Simulation summary

CrIn$_3$F$_6$ (space group Fm-3m)
functional: r²SCAN+U
average on-site plus induced spin moment μ$_s$ per Cr: 3 μ_B

K3Mn2Br3Cl4 (space group Immm)
functional: r²SCAN+U+rVV10
minimum Mn–Cl interatomic distance: 2.46 Å
minimum Mn–Br interatomic distance: 2.66 Å
minimum K–Cl interatomic distance: 3.05 Å
minimum K–Br interatomic distance: 3.34 Å

Sc$_8$SiTe$_4$Se$_3$ (space group R-3m)
functional: r²SCAN
reflectivity at 450 nm: 26 %
reflectivity at 550 nm: 33 %
reflectivity at 633 nm: 32 %
reflectivity at 650 nm: 33 %

RuAl(100) deposited on NaLuS$_2$(10-14), lattice match 2
functional: r²SCAN+rVV10
minimum interfacial distance: 2.33 Å
interfacial dipole: 0.848 eV

Ta$_3$GdO$_9$ (space group C2/m)
functional: r²SCAN
critical temperature for antiferromagnetic order: 0.62 K
magnetic ordering temperature in the mean-field approximation: 2.0 K
θ$_{CW}$: -2.1 K
energy span of the magnon dispersion: 0.15 meV
largest spin-wave velocity: 0.084 km s⁻¹
spin-wave velocity along the slowest direction: 0.02 km s⁻¹

SnCoS (space group P2$_1$/c)
functional: r²SCAN
average Bader volume per Co atom: 11.7 Å^3
average Bader volume per Sn atom: 19.6 Å^3
average Bader volume per S atom: 18.3 Å^3

Y$_3$SiTe$_2$(011) surface (space group Immm), top layer Y, then Si and, on the other side, top layer Te, then Y
functional: r²SCAN+rVV10
mean surface energy γ: 1.11 J/m^2
mean direction-averaged surface stress (tensile positive): 0.4 N/m

Sn$_3$Si$_7$ (space group I-4m2), under uniaxial strain of +3% in the [110] direction, other dimensions fixed
functional: vdW-DF-cx
remark: doubtful: the average over energy may be far from the value at the Fermi level itself, and can even change the other way
mean density of states in a window of roughly ±0.2 eV centred on E$_F$: 0.134 states/eV per atom

MnYS$_3$ (space group Pnma)
functional: r²SCAN
ΔE$_f$: -1.58 eV/atom

In$_3$Ir (space group P4$_2$/mnm)
functional: GGA-PBEsol
mean density of states in a window of roughly ±0.4 eV centred on E$_F$: 0.311 states/eV per atom

KPO2F2 (space group Pnma)
functional: r²SCAN
density-of-states mass of conduction electrons: 0.57 mₑ
300 K effective density of conduction-band states N$_C$: 1.1e+19 cm⁻³
energy difference between the first and second conduction bands: 1.89 eV
m$_h$: 8.0 mₑ
density-of-states mass m$_d$* for holes: 14 mₑ
effective density of states for holes at room temperature: 1.2e+21 cm⁻³

PaMgF$_6$ (space group I4/m)
functional: r²SCAN shifted to the HSE06 gap
static refractive index n(0): 1.40
optical permittivity ε$_{opt}$: 1.96
index of refraction at 589 nm: 1.41
birefringence Δn at long wavelengths: 0.000
Δn(589 nm): 0.000
Abbe number (ν$_d$): 78

Ag$_3$RbS$_2$ (space group C2/m)
functional: r²SCAN
electron–LO-phonon coupling constant α$_e$: 1.04
conduction-band polaron binding energy: 21 meV
polaron effective mass m*$_p$ (electron): 0.28 mₑ
α$_h$: 2.35
E$_{bind}$ of the hole polaron: 46 meV
h⁺ polaron eff. mass: 1.7 mₑ

SrGe$_2$O$_5$ (space group Cmce)
functional: r²SCAN
modulus of rigidity (G): 66.5 GPa
modulus of elasticity in tension: 169 GPa
Poisson ratio: 0.27
ρ: 5.68 g cm⁻³
hydrostatic bulk modulus: 118 GPa
A^U: 1.3

Mo$_7$Ti (space group R-3m), Ti$_{\mathrm{Mo}}^{0}$ defect (site 2 of 3), supercell size: 32 atoms, chemical potential limit: Ti-rich
functional: r²SCAN+rVV10
defect formation enthalpy ΔH$_f$: -0.39 eV

HoLiSe$_2$(11-20) surface (space group R-3m), 4.0 Å thin film
functional: HSE
surface ionization potential (IP): 6.10 eV

a-Hf$_{0.59}$Si$_{0.23}$Y$_{0.18}$O$_{1.91}$
functional: r²SCAN+rVV10
remark: a learned potential made the glass
isochoric specific heat capacity from harmonic phonons at 500 K: 0.399 J/(g K)
isochoric specific heat capacity from harmonic phonons at 600 K: 0.415 J/(g K)

In$_2$TeSe$_4$ (space group I4/m)
functional: r²SCAN+rVV10 shifted to the HSE06 gap
static refractive index n(0): 3.06
optical permittivity ε$_{opt}$: 9.39
index of refraction at 589 nm: 3.72
birefringence Δn at long wavelengths: 0.570
Δn(589 nm): 1.069
photon energy at which the direct absorption coefficient reaches 1 μm⁻¹: 2.21 eV

NiTiAs (space group Pnma), V$_{\mathrm{Ti}}^{0}$ defect, Ti-rich regime
functional: r²SCAN
unrelaxed defect formation energy: 1.74 eV
change in net magnetic moment: 0.0 μ_B

wurtzite BP (space group P6$_3$mc), O$_{\mathrm{P}}$ defect, Δμ at the growth limit of lowest defect ΔH$_f$
functional: r²SCAN with HSE06 band edges
formation energy E$_f$ of the defect with charge +1 for a Fermi level at the top of the valence band: 4.36 eV
formation energy E$_f$ of the defect with charge 0 for a Fermi level at the top of the valence band: 4.38 eV
formation energy E$_f$ of the defect with charge -1 for a Fermi level at the top of the valence band: 6.00 eV

Sn$_3$Pd$_4$CaBa$_2$ (space group P-4m2)
functional: r²SCAN
imaginary part of the interband dielectric function at 3 eV: 8.2
imaginary part of the interband dielectric function at 5 eV: 5.6

Sn$_2$Pd$_2$NbSc (space group Pmn2$_1$)
functional: r²SCAN shifted to the HSE06 gap
static refractive index n(0): 4.51
optical permittivity ε$_{opt}$: 20.4
index of refraction at 589 nm: 5.06
birefringence Δn at long wavelengths: 0.034
Δn(589 nm): 1.032
photon energy at which the direct absorption coefficient reaches 1 μm⁻¹: 1.18 eV

In$_2$Ag (space group Fm-3m)
functional: r²SCAN
CIELAB lightness L*: 94
a* coordinate in CIELAB color space: 0.00
b*: -1
CIE 1976 a,b chroma: 1

MgCaSi (space group Pnma), Co$_{\mathrm{Mg}}$ defect, Δμ at the growth limit of lowest defect ΔH$_f$
functional: r²SCAN with HSE06 band edges
ΔH$_f$ (E$_F$ = E$_{VBM}$ + E$_g$/2): 1.24 eV

AlAuTe$_2$ (space group Ibam), Si$_{\mathrm{Al}}$ defect
functional: r²SCAN+rVV10 with HSE06 band edges
ZPL for capture of a valence-band hole (initial charge state 0): 1.18 eV
reorganisation energy λ for hole capture by a centre of charge 0: 0.25 eV
⟨ħω⟩ (h⁺ capture, initial q = 0): 16 meV
lower bound on the Huang–Rhys factor S for hole capture in charge state 0: 16.0
classical barrier ΔE$_b$ for non-radiative hole capture in the 0 charge state: 0.84 eV
emission peak energy for radiative hole capture in charge state 0: 0.92 eV

In$_3$Co$_2$ (space group P-3m1)
functional: r²SCAN
remark: without LO-TO splitting
highest-frequency Γ mode without LO–TO splitting: 218 cm^-1

GaAuGe (space group P6$_3$mc)
functional: r²SCAN
minimum Ga–Ge interatomic distance: 2.48 Å
minimum Au–Ge interatomic distance: 2.61 Å

Mo$_2$Ta$_2$O$_{11}$ (space group R-3m)
functional: r²SCAN + SOC
spin-orbit-induced spin splitting in the valence band: 0.00 meV
valence-band spin-splitting coefficient α: 0.00 eV Å
CB spin splitting: 0.00 meV
spin-splitting parameter α of the conduction band: 0.00 eV Å

LaY2AlC (space group P4/mmm)
functional: r²SCAN
S-wave velocity of the polycrystalline material: 3.405 km s⁻¹
Debye temperature from elastic constants: 381.9 K

Y8Rh5C12 (space group C2/m)
functional: r²SCAN
number of electrons in occupied 4d states per Y atom: 1.9
mean energy of the filled yttrium 4d states measured from the Fermi level: -3.44 eV
number of electrons in occupied 4d states per Rh atom: 8.2
mean energy of the filled rhodium 4d states measured from the Fermi level: -2.64 eV
number of electrons in occupied 2p states per C atom: 3.2
mean energy of the filled carbon 2p states measured from the Fermi level: -5.20 eV

AlV$_3$B$_4$ (space group Pmmm)
functional: r²SCAN
V 3d partial density of states at the Fermi level per eV per V atom: 1.02
Al 3p partial density of states at the Fermi level per eV per Al atom: 0.085
B 2p partial density of states at the Fermi level per eV per B atom: 0.069

monoclinic HfO2 (space group P21/c), Ca on Hf's site next to interstitial Cu
functional: r²SCAN
E$_{bind}$ for (Ca$_{\mathrm{Hf}}$-Cu$_{\mathrm{i}}$)$^{1+}$ from Ca$_{\mathrm{Hf}}^{1-}$ + Cu$_{\mathrm{i}}^{2+}$ (energy released on pairing): 1.87 eV
E$_{bind}$ for (Ca$_{\mathrm{Hf}}$-Cu$_{\mathrm{i}}$)$^{0}$ from Ca$_{\mathrm{Hf}}^{2-}$ + Cu$_{\mathrm{i}}^{2+}$ (energy released on pairing): 1.34 eV
E$_{bind}$ for (Ca$_{\mathrm{Hf}}$-Cu$_{\mathrm{i}}$)$^{1-}$ from Ca$_{\mathrm{Hf}}^{2-}$ + Cu$_{\mathrm{i}}^{1+}$ (energy released on pairing): 0.75 eV
E$_{bind}$ for (Ca$_{\mathrm{Hf}}$-Cu$_{\mathrm{i}}$)$^{3-}$ from Ca$_{\mathrm{Hf}}^{2-}$ + Cu$_{\mathrm{i}}^{1-}$ (energy released on pairing): 0.09 eV